DFT results

With DFT (r2SCAN), we obtain for Mn6CoRu (space group Cmmm) an intensity reflection coefficient at 450 nm of 57 %, an intensity reflection coefficient at 550 nm of 57 %, an intensity reflection coefficient at 633 nm of 55 % and an intensity reflection coefficient at 650 nm of 55 %. Calculations on Nd2NiB10 (space group Pbam) with DFT (r2SCAN) yield an intensity reflection coefficient at 450 nm of 35 %, an intensity reflection coefficient at 550 nm of 39 %, an intensity reflection coefficient at 633 nm of 43 % and an intensity reflection coefficient at 650 nm of 43 %. With DFT (r2SCAN), we obtain for YMnCoP2 (space group I-4m2) an intensity reflection coefficient at 450 nm of 38 %, an intensity reflection coefficient at 550 nm of 46 %, an intensity reflection coefficient at 633 nm of 48 % and an intensity reflection coefficient at 650 nm of 48 %. With r2SCAN+rVV10, we obtain for La8P3Se4S (space group R-3m) an intensity reflection coefficient at 450 nm of 25 %, an intensity reflection coefficient at 550 nm of 16 %, an intensity reflection coefficient at 633 nm of 8 % and an intensity reflection coefficient at 650 nm of 7 %. Calculations on Sr3Pd3Zn2 (space group Cmcm) with DFT (r2SCAN) yield an intensity reflection coefficient at 450 nm of 45 %, an intensity reflection coefficient at 550 nm of 55 %, an intensity reflection coefficient at 633 nm of 58 % and an intensity reflection coefficient at 650 nm of 58 %. Calculations on PtZn2In (space group P63/mmc) with DFT (r2SCAN) yield an intensity reflection coefficient at 450 nm of 62 %, an intensity reflection coefficient at 550 nm of 57 %, an intensity reflection coefficient at 633 nm of 54 % and an intensity reflection coefficient at 650 nm of 53 %. With DFT (r2SCAN), we obtain for Sc7Pd2TeSe (space group Imm2) an intensity reflection coefficient at 450 nm of 35 %, an intensity reflection coefficient at 550 nm of 40 %, an intensity reflection coefficient at 633 nm of 47 % and an intensity reflection coefficient at 650 nm of 49 %. Calculations on Sr3Rh4Sb4 (space group I-43m) with DFT (r2SCAN) yield an intensity reflection coefficient at 450 nm of 43 %, an intensity reflection coefficient at 550 nm of 45 %, an intensity reflection coefficient at 633 nm of 42 % and an intensity reflection coefficient at 650 nm of 43 %.